Simulation summary

compound & symmetry & system & method & remark & result \\
\hline
C4 Nb3 Sc1 & Cmmm, #65 & - & DFT-r2SCAN & - & calculated electronic band gap 0.00 eV \\
As1 Cd1 P1 & I2_12_12_1, #24 & temperature: 600, bands: hse06, carriers: electrons, doping: 19 & strained cells' levels (r2SCAN, without spin-orbit coupling) & - & deformation potential constant E_1 for electrons 3.9 eV \\
NaCu2(SO4)2(OH)·H2O & Cm & - & DFT-r2SCAN & - & calculated electronic band gap 1.52 eV \\
delafossite CuInO2 & R-3m & +0.75% uniaxial strain along [11-20] & HISS & - & frequency of the lowest Γ-point optical mode (negative values denote imaginary frequencies) 128.5 1/cm \\
LaAg2BiO2Se2 & P4mm & electrons & r2SCAN+SOC & The undoped crystal's own electrons and holes change the coefficient by 10 μV/K or more up to 10¹⁸ per cm³ at 600 K and up to 10¹⁹ at 900 K, and the second set's often at heavier doping and lower temperature too. Those values hang on the gap, and on giving electrons and holes the same relaxation time. r2SCAN usually makes a gap too narrow. HSE06 gives these bands a gap of 0.92 eV & S at carrier concentration 1e+18 cm⁻³ and T = 300 K -320 μV/K; S at carrier concentration 1e+19 cm⁻³ and T = 300 K -139 μV/K; S at carrier concentration 1e+20 cm⁻³ and T = 300 K -39 μV/K \\
Au4 Ba2 Ge3 In1 & P-4m2, #115 & - & DFT-r2SCAN & - & DOS at E_F 0.42 per eV per atom \\
α-Co & P6_3/mmc, #194 & - & DFT-r2SCAN & - & DOS at E_F 0.79 per eV per atom \\
zinc-blende ZnTe & - & v_{Zn}-N_{Te} complex & DFT-HSE06 & N_Te–v_Zn(+2) can rearrange into a lower defect; the host may rearrange around N_Te–v_Zn(+2); N_Te–v_Zn can rearrange into a lower defect & net spin moment at charge +2 1 Bohr magnetons \\
Mg2Ge2As3P & C2 & - & r2SCAN+SOC & - & S (undoped, highest-σ direction, 900 K) -24 μV/K; S (undoped, second-best conducting axis, 900 K) -226 μV/K; Seebeck coefficient S of the undoped material at 900 K along the principal axis of lowest conductivity -251 μV/K \\
Br6 K2 Rb1 Tl1 & R3, #146 & - & r2SCAN+rVV10 & - & mean Bader basin volume V_Bader of Rb 28.5 Å^3; mean Bader basin volume V_Bader of K 22.6 Å^3; mean Bader basin volume V_Bader of Tl 19.6 Å^3; mean Bader basin volume V_Bader of Br 43.8 Å^3 \\
AgCl3 & R-3m & - & GFN1-xTB (tight binding) & - & frequency of the lowest Γ-point optical mode (negative values denote imaginary frequencies) 102.6 1/cm \\
Ag4 Au5 Mg1 & P4/mmm, #123 & - & DFT-r2SCAN & - & color coordinate L* 92; CIE 1976 a* coordinate -2; b* value 16; metric chroma C*_ab 16 \\
Ni4 O5 Zn1 & I4/m, #87 & - & r2SCAN+U & - & formation energy -1.31 eV/atom \\
orthorhombic ErCoO3 & - & 300 K & r2SCAN+U & - & phonon frequency at which cumulative κ_lat reaches 50% of the total 71 1/cm; phonon frequency at which cumulative κ_lat reaches 90% of the total 251 1/cm \\
Hf2 Hg1 Pt2 Zn1 & C2/m, #12 & -0.8% (001) biaxial strain & SevenNet-l3i5 (machine-learned potential) & - & frequency of the lowest Γ-point optical mode (negative values denote imaginary frequencies) 38.78 1/cm \\
Rh6 Y5 Zn1 & Immm, #71 & - & DFT-r2SCAN & - & formation energy -0.79 eV/atom \\